DFT results

Calculations on cubic Cu3Pt [#221] (under uniaxial strain of +3% in the [110] direction, other dimensions fixed) with HSE06 yield a softest optical mode frequency at q = 0 (negative if unstable) of 128.4 1/cm. With PBEsol, we obtain for triclinic AlGaIn2Sb3As [#1] a softest optical mode frequency at q = 0 (negative if unstable) of 45.73 1/cm.